DFT results

hybrid DFT (HSE06) predicts that P1 Pt5 Ti1 (P4/mmm, #123) has a lowest zone-centre optic mode frequency (negative when imaginary) of 71.18 cm⁻¹.
DFT (r2SCAN) gives N1 Ru1 Sc3 (Pm-3m, #221) a modulus of rigidity of 59 GPa and a Young's modulus of 155 GPa.
PBEsol+DMFT predicts that TiAgAl (P63/mmc) (on the lattice of TiPdAl) has a maximum long-time d-shell magnetic moment in the paramagnetic phase of 0.282 μ_B, a largest instantaneous d-shell moment m_inst of 1.697 μ_B and a quasiparticle mass enhancement 1/Z of 1.232.
r²SCAN shifted to the HSE06 gap predicts that Ba2 O6 Rh1 Sr1 (C2/m, #12) has a n(0) of 2.57, an ε∞ of 6.61, an index of refraction n for 589 nm light of 3.07, a static electronic birefringence of 0.033, a Δn(589 nm) of 0.239 and an absorption threshold for vertical transitions at α = 1 μm⁻¹ of 1.74 eV.
DFT (r2SCAN) gives Al2 Ir1 O6 (P321, #150) a maximum on-site magnetic moment of 1.04 μ_B, a magnetisation μ0M of 0.00 T and an E(lowest non-FM order) − E(FM) of -84 meV per magnetic atom.
DFT (r2SCAN) gives YCo9Al2 (P4/mbm) an Y-4d N(EF) per eV per Y atom of 0.42, a Co-3d N(EF) per eV per Co atom of 1.07 and an Al-3p N(EF) per eV per Al atom of 0.27.
HSE06+D3(BJ) gives Ti3S5Se (R3) a lowest zone-centre optic mode frequency (negative when imaginary) of 113.8 cm⁻¹.
DFT (r2SCAN) predicts that Cu1 F9 Na2 Rb3 (P-3m1, #164) has a heat of formation of -2.50 eV per atom.
r²SCAN with spin–orbit coupling predicts that holes in Y3In3TiS8 (R-3m) (remark: The undoped crystal's own electrons and holes change the coefficient by 10 μV/K or more up to 10¹⁹ per cm³ at 300 K, up to 10¹⁹ at 600 K and up to 10²⁰ at 900 K, and the second set's often at heavier doping and lower temperature too. Those values hang on the gap, and on giving electrons and holes the same relaxation time. r2SCAN usually makes a gap too narrow. HSE06 gives these bands a gap of 0.30 eV) has a (S²σ/τ)_max at T = 300 K subject to abs(S) ≥ 100 μV/K of 2.2 ×10¹⁰ W/(m K² s), a (S²σ/τ)_max at T = 600 K subject to abs(S) ≥ 100 μV/K of 5.7 ×10¹⁰ W/(m K² s) and a (S²σ/τ)_max at T = 900 K subject to abs(S) ≥ 100 μV/K of 11 ×10¹⁰ W/(m K² s).
DFT-PBEsol predicts that a (100)-oriented film of Ni2 Sb2 Y1 (film thickness ~9 Å, plane indexed on the ordered lattice, Fe replacing the outermost Ni atoms) has a density of states N(E) averaged over approximately EF ± 0.2 eV of 0.707 states/eV per atom, a spin polarisation near the Fermi level of -25.33 % and a maximum atom-resolved spin moment of 2.389 μ_B.
DFT (r2SCAN) predicts that Ba5 Ge6 Pd6 (Im-3m, #229) has a Ba-5d N(EF) per eV per Ba atom of 0.50, a Pd-4d N(EF) per eV per Pd atom of 0.18, a Ge-4s N(EF) per eV per Ge atom of 0.008 and a Ge-4p N(EF) per eV per Ge atom of 0.49.
DFT (r2SCAN) predicts that Al1 Co2 Sc2 (Immm, #71) has a calculated band gap of 0.00 eV.
r²SCAN+U+rVV10 gives Cl4 K1 Mo1 O1 (P21/c, #14) an electron effective mass along the a axis of 6.7 m0 and an electron effective mass me* along the b direction of 11 m0.
r²SCAN+DMFT at 600 K with a fixed double counting, paramagnetic gives Ta3V6MnSi2 (P3m1) (double counting: fixed, bands: r2scan, kelvin: 600) a calculated paramagnetic-phase band gap from dynamical mean-field theory of 0.0 eV, a mass renormalisation factor within DMFT of 1.32, a long-time local moment from DMFT of 1.06 μ_B and a DMFT instantaneous local magnetic moment of 2.41 μ_B.
DFT (r2SCAN) predicts that In1 Pd2 (Pnma, #62) has a phonon energy at 50% accumulation of the 77 K electrical resistivity of 10 meV.
DFT (r2SCAN) gives L12 Mn3Sb (Pm-3m) an unscreened intraband plasma energy of 3.70 eV, a lowest plasmon excitation energy of 16.22 eV, a total solar absorptance of an opaque surface of 48 %, a visible light transmission (VLT) through a 10 nm film of 29 % and an average imaginary part of the interband relative permittivity (800–2500 nm) of 30.
BEEF-vdW predicts that Se substituting for C in Cr4AuGaC2 (P-6m2) (1 in 8) (remark: doubtful: the cells may be in different spin or electronic states, so their differences needn't come from the stated change) has a density of states N(E) averaged over approximately EF ± 0.4 eV of 0.950 states/eV per atom.
DFT (r2SCAN) predicts that Co1 Mn1 Sn4 (I4/m, #87) has a DOS at the Fermi level (SOC included) of 0.23 per eV per atom.
r²SCAN+rVV10 with HSE06 band edges gives the MgAl2O4(100)/SrTiO3(110) heterojunction, coincidence cell 3 a valence band offset Ev(MgAl2O4) − Ev(SrTiO3) of -0.949 eV and a conduction band offset Ec(MgAl2O4) − Ec(SrTiO3) of 2.99 eV.
DFT (r2SCAN) gives Al7 Mg3 Pt4 (C2/m, #12) a mean Mg Bader volume of 6.3 Å^3, a mean Pt Bader volume of 38.1 Å^3 and a mean Al Bader volume of 9.4 Å^3.
SevenNet-0 (machine-learned potential) gives a neutral Sr vacancy (site 4 of 4) in Sr3Mg2 (P4/mmm) (40-atom cell, Mg-rich) a formation enthalpy of 0.72 eV.
DFT (r2SCAN) gives a Ba2 Ca3 Mg2(010) slab (Cmmm, #65) (Ba termination above Mg) an outward relaxation of surface Ba atoms relative to the slab center of -0.01 Å.
r²SCAN+rVV10 gives the (100) surface of LaBiIn2Se4 (P2/m) (ending in half a plane of BiIn over Se) a surface energy per unit area of 0.37 J m⁻².
DFT (r2SCAN) predicts that Ni1 Si1 Zr2 (Amm2, #38) has a second-order elastic constant C11 of 207 GPa, a second-order elastic constant C12 of 138 GPa, a second-order elastic constant C13 of 93.5 GPa, a second-order elastic constant C22 of 176 GPa, a second-order elastic constant C23 of 99.5 GPa and a second-order elastic constant C33 of 245 GPa.
DFT (r2SCAN) gives Al1 Mg1 Sr1 (C2/m, #12) a B0 of 32 GPa.
r²SCAN+rVV10 predicts that KP5 (Pmc21) has an occupation n_3p per K atom of 6.0, a DOS-weighted average of E − E_VBM over occupied K 3p states of -13.69 eV, an occupation n_3p per P atom of 3.5 and a DOS-weighted average of E − E_VBM over occupied P 3p states of -3.47 eV.
DFT (r2SCAN) gives Cd2OS (P3m1) a second-order elastic constant C11 of 98.3 GPa, a second-order elastic constant C12 of 61.7 GPa, a second-order elastic constant C13 of 59.5 GPa, a second-order elastic constant C33 of 119 GPa, a second-order elastic constant C44 of 9.8 GPa and a second-order elastic constant C14 of -3.8 GPa.
DFT (r2SCAN) gives Al1 C2 Sn1 Zr4 (P-6m2, #187) an average imaginary part of the interband relative permittivity (800–2500 nm) of 26.
hybrid DFT (HSE06) gives an Al1 Cu2 Ga1 Te4(101) slab (I-4, #82) (Cu termination above Te, Cu, Te and Ga, from the bulk band edges) a valence band maximum below the vacuum level of 5.20 eV.
DFT (r2SCAN) predicts that Cr2 Si2 U1 (I4/mmm, #139) has an absorptive part of the interband relative permittivity at 0.5 eV of 13, an absorptive part of the interband relative permittivity at 0.75 eV of 31, an absorptive part of the interband relative permittivity at 1 eV of 26, an absorptive part of the interband relative permittivity at 1.25 eV of 22, an absorptive part of the interband relative permittivity at 1.5 eV of 19 and an absorptive part of the interband relative permittivity at 2 eV of 22.
DFT (r2SCAN) predicts that the Ge(110)/RuAl interface has a specific interfacial energy of 0.84 J m⁻².
r²SCAN shifted to the HSE06 gap gives Be1 N4 Sr1 Zr2 (Cmcm, #63) a calculated absorption onset energy minus bandgap of 0.76 eV, an absorption threshold for vertical transitions at α = 10 μm⁻¹ of 2.79 eV, an absorption coefficient at 589 nm from direct transitions of 0.15 per μm and an ideal solar cell efficiency for a 0.5 μm thick absorber with direct absorption only of 11.8 %.